- Hg₅S₅TeZn in No. 8: r2SCAN0 volume of the unit cell (Z = 2) 649.0 Å³
- F₆MnRb₂V in No. 225: r2SCAN+U volume of the conventional unit cell (Z = 4) 598.0 Å³
- BSb in P42/mnm: PBEsol conventional cell volume 149.4 Å³, number of formula units Z 4
- Ga₂RhRu in No. 123: PBEsol unit cell volume 53.40 Å³, number of atoms in the cell 4, volume per atom 13.35 Å³
- Cr₂O₅V in No. 13: r2SCAN+U cell volume V 321.3 Å³, number of formula units Z 4
- Co₂Si₂Ti in No. 139: HSE06 unit-cell volume 123.6 Å³, number of atoms in the cell 10, volume per atom 12.36 Å³
- GaLaLiN₄Nb in No. 144: r2SCAN cell volume V 331.2 Å³, number of atoms in the cell 24, volume per atom 13.80 Å³
- Cr₄Nb₅ in No. 139: r2SCAN unit cell volume (18 atoms) 270.9 Å³
- HfTiOs2 in P4/mmm: r2SCAN unit cell volume 63.44 Å³, number of formula units Z 1
- MnO₃Zr in No. 161: r2SCANh cell volume V (hexagonal axes, Z = 6) 362.4 Å³
- body-centered cubic Nb: PBEsol unit cell volume (2 atoms) 34.84 Å³, volume per atom 17.42 Å³
- Ba₈Ca₇GdMo₈NO₄₇Sr₈ in No. 1: r2SCAN conventional cell volume 1150 Å³, number of formula units Z 1
- FeOsO4 in P21212: r2SCAN+U volume of the unit cell 126.2 Å³, number of formula units Z 2
- AlZn₂Zr in No. 123: PET-MAD-S 1.6 (machine-learned potential) (remark: doubtful: it relaxed to a cell whose proportions differ from the given one's by over 8%) volume of the conventional unit cell 66.27 Å³, number of formula units Z 1
- Cu₂Ru₄Ta₃Ti₃ in No. 164: r2SCAN unit cell volume 179.1 Å³, number of formula units Z 1
- Mn4SnSe8 in R-3m: r2SCAN cell volume (hexagonal axes, 39 atoms) 941.8 Å³
- CNVZr₃ in No. 44: HSE06 cell volume (Z = 2) 182.8 Å³
- NaO₄ScSn in No. 26: HSE06 conventional cell volume (Z = 4) 333.2 Å³
- CsCl-type RuSi in Pm-3m: LDA unit cell volume (2 atoms) 24.22 Å³
- Ga₂Pd₃SnSr₃ in No. 8: SevenNet-l3i5 (machine-learned potential) volume of the unit cell 868.9 Å³, number of atoms in the cell 36
- ClOV in No. 59: revPBE+D3 volume of the unit cell 94.56 Å³, number of atoms in the cell 6, volume per atom 15.76 Å³
- AlGaP₂ in No. 216: GFN1-xTB (tight binding) cell volume V 1402 Å³, number of formula units Z 16
- AlB2-type B₂Sc: AM05 unit-cell volume 29.52 Å³, number of atoms in the cell 3
- Ru2ZrSn in Fm-3m: r2SCAN conventional cell volume (16 atoms) 266.4 Å³
- TiAl2 in Cmmm: EAM (force field) volume of the conventional unit cell 199.3 Å³, number of formula units Z 4
- AgAl₂Se₄ in No. 111: r2SCAN+D4 unit cell volume (7 atoms) 174.8 Å³
- C₃CsFeN₃ in No. 160: r2SCAN unit-cell volume (hexagonal axes) 374.4 Å³, number of formula units Z 3
- O₂Ti in No. 166: PBE volume of the unit cell (hexagonal axes) 445.0 Å³, number of formula units Z 6
- MgO₄Zn₃ in No. 160: SevenNet-l3i5 (machine-learned potential) cell volume (hexagonal axes) 296.5 Å³, number of formula units Z 3
- Al₃Ge₂La₂ in No. 12: r2SCAN unit-cell volume 313.9 Å³, number of formula units Z 2
- Hg₂SeTe₂Zn in No. 156: PBEsol+D3(BJ) volume of the conventional unit cell 175.5 Å³, number of formula units Z 1, volume per atom 29.25 Å³
- AlScY in No. 62: r2SCAN cell volume V 287.6 Å³, number of formula units Z 4, volume per atom 23.97 Å³